First-principles data

r2SCAN-L run on MoWReS5Te (Cm) (remark: doubtful: it includes the strain energy of another functional's geometry) finished: ΔH_mix relative to Mo2ReS5Te (Cm) and W2ReS5Te (Cm) = -7.405 meV atom⁻¹
HSE06 run on Cs2PdBr3Cl (Amm2, #38) finished: computed min. direct gap = 2.86 eV, computed band gap with SOC = 2.76 eV, computed direct band gap with SOC = 2.76 eV
r2SCAN run on Fe5NiPt2 (Pbam, #55) finished: number of 3d electrons per iron atom in filled states = 6.6, E_F-referenced center of mass of the occupied Fe 3d partial DOS = -2.97 eV, number of 3d electrons per nickel atom in filled states = 8.8, E_F-referenced center of mass of the occupied Ni 3d partial DOS = -2.05 eV, number of 5d electrons per platinum atom in filled states = 9.1, E_F-referenced center of mass of the occupied Pt 5d partial DOS = -4.00 eV
r2SCAN run on Bi2O2S (bismuth oxysulfide) (Pnnm, #58) finished: phonon cutoff frequency = 546 cm⁻¹, mean phonon frequency = 214 cm⁻¹, Debye temperature θ_D from the average phonon frequency = 410 K, largest phonon DOS gap = 0 cm⁻¹, ZPVE = 39.7 meV atom⁻¹, c_v at 298 K = 0.230 J/(g K)
r2SCAN run on ScPt2Ga (P63/mmc, #194) (remark: metallic, and in good metals electrons carry most of the heat) finished: electronic thermal conductivity κ_e at room temperature estimated using the Wiedemann-Franz law = 27 W/(m·K), Pugh ratio (K/G) = 3.54, longitudinal sound velocity = 4.30 km s⁻¹, transverse wave speed c_T = 1.95 km s⁻¹, mean acoustic wave velocity = 2.19 km s⁻¹, Debye temperature T_D = 254 K, lower limit of lattice thermal conductivity = 0.69 W/(m·K)
r2SCAN run on Rb2SrV4O12 (P4/nbm, #125) finished: electron density-of-states effective mass = 3.9 m0, 300 K effective density of conduction-band states N_C = 1.9e+20 cm⁻³, splitting between the lowest and second-lowest conduction bands = 0.00 eV, hole effective mass m_h* = 5.5 m0, effective hole mass for density of states calculations = 5.4 m0, effective valence band density of states (300 K) = 3.2e+20 cm⁻³
r2SCAN+rVV10 run on AgSbS3 (R-3) finished: second-order elastic constant C11 = 141 GPa, second-order elastic constant C12 = 57.6 GPa, second-order elastic constant C13 = 17.0 GPa, second-order elastic constant C33 = 41.6 GPa, second-order elastic constant C44 = 5.8 GPa, second-order elastic constant C14 = 0.1 GPa
r2SCAN+U run on Ga4VO8 (C2/m) finished: second-order elastic constant C44 = 71.6 GPa, second-order elastic constant C55 = 67.4 GPa, second-order elastic constant C66 = 101 GPa, second-order elastic constant C15 = -30.6 GPa, second-order elastic constant C25 = -21.0 GPa, second-order elastic constant C35 = -15.9 GPa
r2SCAN+rVV10 run on Pb2(HF2)(PF6)F2(1 0 1) surface (P-1, #2), Pb termination above F finished: displacement of surface lead atoms away from the middle of the slab = -0.25 angstrom
r2SCAN run on WAl5 (R32), +1% biaxial strain in the (10-10) plane finished: volume per atom = 15.3 Å3/atom
r2SCAN+rVV10 run on LaNi2(110) [Fd-3m]/Ru2Si(010) [Pnma] interface finished: work of separation = 3.42 J m⁻², shortest interfacial contact distance = 2.25 angstrom, work function difference (LaNi2 minus Ru2Si) = -2.59 eV
r2SCAN run on Sc2Ti2O7 (C2/m, #12), at 600 K finished: lattice thermal conductivity along the a axis within a single 100 nm grain = 3.5 W/(m·K), grain-interior phonon thermal conductivity parallel to b at 100 nm grain size = 2.8 W/(m·K), κ_L ∥ c (within one 100 nm grain) = 2.8 W/(m·K)
r2SCAN run on AlTiO3 (R-3, #148) finished: density ρ = 4.28 g/cc, energy relative to the most stable decomposition products = 46 meV atom⁻¹, cohesive energy per atom = 6.55 eV per atom
HSE06 + SOC run on MgAl2Te3Se (P1), holes finished: Seebeck coefficient at 900 K and a carrier concentration of 1e+18 cm⁻³ = 728 uV/K, Seebeck coefficient at 900 K and a carrier concentration of 1e+19 cm⁻³ = 530 uV/K, Seebeck coefficient at 900 K and a carrier concentration of 1e+20 cm⁻³ = 335 uV/K, Seebeck coefficient at 900 K and a carrier concentration of 1e+21 cm⁻³ = 155 uV/K
HSE06 run on CuPdTeO6 (C2/c, #15) finished: computed min. direct gap = 2.75 eV, computed band gap with SOC = 2.66 eV
r2SCAN+rVV10 run on C28H34CoN4O12 (P-1) finished: enthalpy of formation = -0.39 eV per atom